DFT results

Formula  Theory  Result
R-3c Zr3O (0001) grown on C2/c Ta2O5 (100)  r2SCAN+rVV10  shortest distance across 2.09 Å; interface dipole 0.07 eV
P63/mmc Zr3Al3C5 (0001) grown on F-43m CdTe (111)B  r2SCAN+rVV10  shortest distance across 2.60 Å; interface dipole -2.66 eV
F-43m ZnS (110) grown on P-43m Cu3NbS4 (110)  r2SCAN+rVV10  shortest distance across 2.19 Å
I4/mmm MoSi2 (001) grown on I4/mmm Tb2O2Te (103)  r2SCAN+rVV10  shortest distance across 1.73 Å; interface dipole 1.28 eV
P63/mmc Tl(10-11) on P63/m Si3N4(10-10)  r2SCAN+rVV10  shortest distance across 2.26 Å; interface dipole -2.32 eV
P-6m2 TaN (10-10) grown on F-43m ZnSe (110)  r2SCAN+rVV10  shortest distance across 2.15 Å; interface dipole -0.25 eV
Fm-3m Ag (110) grown on C2/m MgV2O6 (001)  r2SCAN+rVV10  shortest distance across 2.37 Å; interface dipole -0.412 eV
Pm-3m TbHg (110) grown on P3121 Te (10-10)  r2SCAN+rVV10  shortest distance across 2.81 Å; interface dipole -0.76 eV
I4/m Nb4N5 (001) grown on C2/m HgCdO2 (11-1)  r2SCAN+rVV10  shortest distance across 1.82 Å; interface dipole -1.00 eV
Pmmn RuB2(110) on I-42d MgGeAs2(110)  r2SCAN+rVV10  shortest distance across 2.05 Å; interface dipole 0.701 eV
Pnma Sr2Ge(100) on Fd-3m Si(100)  r2SCAN+rVV10  shortest distance across 2.36 Å; interface dipole -2.39 eV
I4/mcm Ni2B (110) grown on Fm-3m PbS (111)  r2SCAN+rVV10  shortest distance across 2.13 Å; interface dipole 1.34 eV
Fm-3m Al(100) on R-3m KNdS2(10-14)  r2SCAN+rVV10  shortest distance across 2.40 Å; interface dipole 1.19 eV
I4/mmm In (101) grown on P63/mmc LiNbO2 (0001)  r2SCAN+rVV10  shortest distance across 3.00 Å; interface dipole 2.36 eV
Pm-3m RuAl (111) grown on P312 SrGeTeO6 (11-22)  r2SCAN+rVV10  shortest distance across 1.78 Å; interface dipole 0.45 eV
Pm-3m HoHg (110) grown on R-3c AlF3 (01-12)  r2SCAN+rVV10  shortest distance across 2.10 Å; interface dipole -1.45 eV
P-3c1 Mg4Ta2O9(0001) on P42/mnm GeO2(101)  r2SCAN+rVV10  shortest distance across 2.03 Å
I4/mmm ZrH2 (101) grown on P4mm PbTiO3 (100)  r2SCAN+rVV10  shortest distance across 1.98 Å; interface dipole 0.30 eV
P42/mnm IrO2 (100) grown on R3c BiFeO3 (11-20)  r2SCAN+rVV10  shortest distance across 1.93 Å
Pmmn Cu3Sn (001) grown on I4/mmm Bi2O2Se (112)  r2SCAN+rVV10  shortest distance across 2.33 Å
R-3m As (0001) grown on Pm-3m SrTiO3 (100)  r2SCAN+rVV10  shortest distance across 3.02 Å; interface dipole -0.12 eV
P63/mmc La (0001) grown on Fm-3m CaTe (100)  r2SCAN+rVV10  shortest distance across 3.45 Å; interface dipole 0.65 eV
R-3m Bi4Se3 (0001) grown on Pnma SrCO3 (100)  r2SCAN+rVV10  shortest distance across 3.08 Å; interface dipole 0.23 eV
Pm-3m TbHg(110) on I4/mmm K2HgO2(110)  r2SCAN+rVV10  shortest distance across 2.06 Å; interface dipole 1.73 eV
Fm-3m Ir (111) grown on I-42m Ag2BaGeS4 (110)  r2SCAN+rVV10  shortest distance across 2.31 Å; interface dipole 1.48 eV
Pm-3m TbMg(100) on P4/nmm BaHCl(001)  r2SCAN+rVV10  shortest distance across 2.83 Å; interface dipole 0.51 eV
P3121 GeO2(10-10) on Pnma NdBO3(011)  r2SCAN+rVV10  shortest distance across 1.84 Å
Fm-3m Ir(110) on Pnnm InS(100)  r2SCAN+rVV10  shortest distance across 2.23 Å; interface dipole -0.64 eV
P6/mmm YCu5 (10-10) grown on Pm-3m SrTiO3 (100)  r2SCAN+rVV10  shortest distance across 2.01 Å; interface dipole -0.49 eV
P6/mmm ThIr5 (10-10) grown on I4/mmm Bi2O2Se (112)  r2SCAN+rVV10  shortest distance across 2.06 Å
P41212 SiO2(001) on Fm-3m Rb2SnCl6(100)  r2SCAN+rVV10  shortest distance across 2.10 Å
I41md NbP (001) grown on R-3c Ti2O3 (01-12)  r2SCAN+rVV10  shortest distance across 2.13 Å